| Crystal | Symmetry | Method | Result |
|---|---|---|---|
| LaY3Cu4 | P4/mmm | r²SCAN | 5d-projected local density of states at the Fermi level per eV per lanthanum atom 0.79; 4f-projected local density of states at the Fermi level per eV per lanthanum atom 0.12; 4d-projected local density of states at the Fermi level per eV per yttrium atom 0.74; 3d-projected local density of states at the Fermi level per eV per copper atom 0.094 |
| Hf8Pd3In | P4/mmm | r²SCAN | 5d-projected local density of states at the Fermi level per eV per hafnium atom 0.67; 4d-projected local density of states at the Fermi level per eV per palladium atom 0.23; 5s-projected local density of states at the Fermi level per eV per indium atom 0.025; 5p-projected local density of states at the Fermi level per eV per indium atom 0.42 |
| Sr2InBiN | P4/mmm | r2SCAN+rVV10 | 4d-projected local density of states at the Fermi level per eV per strontium atom 0.057; 5s-projected local density of states at the Fermi level per eV per indium atom 0.15; 5p-projected local density of states at the Fermi level per eV per indium atom 0.13; 6s-projected local density of states at the Fermi level per eV per bismuth atom 0.014; 6p-projected local density of states at the Fermi level per eV per bismuth atom 0.12; 2p-projected local density of states at the Fermi level per eV per nitrogen atom 0.14 |
| Sr3Au4Ga2 | C2/m | r²SCAN | 4d-projected local density of states at the Fermi level per eV per strontium atom 0.50; 5d-projected local density of states at the Fermi level per eV per gold atom 0.073; 4s-projected local density of states at the Fermi level per eV per gallium atom 0.051; 4p-projected local density of states at the Fermi level per eV per gallium atom 0.94 |
| YFe3Si2 | P6/mmm | r²SCAN | 4d-projected local density of states at the Fermi level per eV per yttrium atom 0.22; 3d-projected local density of states at the Fermi level per eV per iron atom 0.24; 3p-projected local density of states at the Fermi level per eV per silicon atom 0.085 |
| Au7Sn3 | C2/m | r²SCAN | 5d-projected local density of states at the Fermi level per eV per gold atom 0.10; 5s-projected local density of states at the Fermi level per eV per tin atom 0.094; 5p-projected local density of states at the Fermi level per eV per tin atom 0.47 |
| Nb3Rh2Pd | P4/mmm | r²SCAN | 4d-projected local density of states at the Fermi level per eV per niobium atom 1.03; 4d-projected local density of states at the Fermi level per eV per rhodium atom 0.40; 4d-projected local density of states at the Fermi level per eV per palladium atom 0.25 |
| Ni2CuBi4 | Cmcm | r2SCAN+rVV10 | 3d-projected local density of states at the Fermi level per eV per nickel atom 0.39; 3d-projected local density of states at the Fermi level per eV per copper atom 0.086; 6s-projected local density of states at the Fermi level per eV per bismuth atom 0.025; 6p-projected local density of states at the Fermi level per eV per bismuth atom 0.35 |
| MnCoSn4 | I4/m | r²SCAN | 3d-projected local density of states at the Fermi level per eV per manganese atom 0.23; 3d-projected local density of states at the Fermi level per eV per cobalt atom 0.24; 5s-projected local density of states at the Fermi level per eV per tin atom 0.042; 5p-projected local density of states at the Fermi level per eV per tin atom 0.14 |
| Co5PtSe12 | C2/m | r2SCAN+rVV10 | 3d-projected local density of states at the Fermi level per eV per cobalt atom 0.73; 5d-projected local density of states at the Fermi level per eV per platinum atom 0.13; 4p-projected local density of states at the Fermi level per eV per selenium atom 0.50 |
| Mg2ZrZn9 | R-3m | r²SCAN | 4d-projected local density of states at the Fermi level per eV per zirconium atom 2.38; 3d-projected local density of states at the Fermi level per eV per zinc atom 0.011 |
| Y3Mg3Pd2Ag | P-62m | r²SCAN | 4d-projected local density of states at the Fermi level per eV per yttrium atom 1.32; 4d-projected local density of states at the Fermi level per eV per palladium atom 0.13; 4d-projected local density of states at the Fermi level per eV per silver atom 0.049 |
| Mn3Pt | P-4m2 | r²SCAN | 3d-projected local density of states at the Fermi level per eV per manganese atom 0.52; 5d-projected local density of states at the Fermi level per eV per platinum atom 0.15 |
| filled skutterudite YbFe4P12 | - | r²SCAN | 5d-projected local density of states at the Fermi level per eV per ytterbium atom 0.063; 4f-projected local density of states at the Fermi level per eV per ytterbium atom 0.58; 3d-projected local density of states at the Fermi level per eV per iron atom 0.80; 3p-projected local density of states at the Fermi level per eV per phosphorus atom 0.11 |
| CaSc5Ga6 | C2/m | r²SCAN | 3d-projected local density of states at the Fermi level per eV per calcium atom 0.24; 3d-projected local density of states at the Fermi level per eV per scandium atom 0.78; 4s-projected local density of states at the Fermi level per eV per gallium atom 0.039; 4p-projected local density of states at the Fermi level per eV per gallium atom 0.21 |
| Hf2NbIr | P4/mmm | r²SCAN | 5d-projected local density of states at the Fermi level per eV per hafnium atom 0.77; 4d-projected local density of states at the Fermi level per eV per niobium atom 1.08; 5d-projected local density of states at the Fermi level per eV per iridium atom 0.61 |
| IrPd2Zn4 | I4/mmm | r²SCAN | 5d-projected local density of states at the Fermi level per eV per iridium atom 0.23; 4d-projected local density of states at the Fermi level per eV per palladium atom 0.16; 3d-projected local density of states at the Fermi level per eV per zinc atom 0.008 |
| Ba3Pt2In | P21/c | r²SCAN | 5d-projected local density of states at the Fermi level per eV per barium atom 0.50; 5d-projected local density of states at the Fermi level per eV per platinum atom 0.15; 5s-projected local density of states at the Fermi level per eV per indium atom 0.022; 5p-projected local density of states at the Fermi level per eV per indium atom 1.00 |
| GdNi5 | P6/mmm | r²SCAN | 5d-projected local density of states at the Fermi level per eV per gadolinium atom 0.23; 4f-projected local density of states at the Fermi level per eV per gadolinium atom 0.015; 3d-projected local density of states at the Fermi level per eV per nickel atom 0.68 |
| Y2Ni3Ge4 | Cmce | r²SCAN | 4d-projected local density of states at the Fermi level per eV per yttrium atom 0.60; 3d-projected local density of states at the Fermi level per eV per nickel atom 0.61; 4s-projected local density of states at the Fermi level per eV per germanium atom 0.037; 4p-projected local density of states at the Fermi level per eV per germanium atom 0.29 |
| IrNb3S8 | C2/c | r2SCAN+rVV10 | 5d-projected local density of states at the Fermi level per eV per iridium atom 0.12; 4d-projected local density of states at the Fermi level per eV per niobium atom 0.87; 3p-projected local density of states at the Fermi level per eV per sulfur atom 0.14 |
| Y2CoInC | P4/mmm | r²SCAN | 4d-projected local density of states at the Fermi level per eV per yttrium atom 0.61; 3d-projected local density of states at the Fermi level per eV per cobalt atom 0.69; 5s-projected local density of states at the Fermi level per eV per indium atom 0.035; 5p-projected local density of states at the Fermi level per eV per indium atom 0.33; 2p-projected local density of states at the Fermi level per eV per carbon atom 0.15 |
| BaNbRuAs2 | I-4m2 | r²SCAN | 5d-projected local density of states at the Fermi level per eV per barium atom 0.23; 4d-projected local density of states at the Fermi level per eV per niobium atom 0.91; 4d-projected local density of states at the Fermi level per eV per ruthenium atom 0.92; 4s-projected local density of states at the Fermi level per eV per arsenic atom 0.017; 4p-projected local density of states at the Fermi level per eV per arsenic atom 0.18 |
| Ti3Se4 | P63/m | r²SCAN | 3d-projected local density of states at the Fermi level per eV per titanium atom 0.79; 4p-projected local density of states at the Fermi level per eV per selenium atom 0.052 |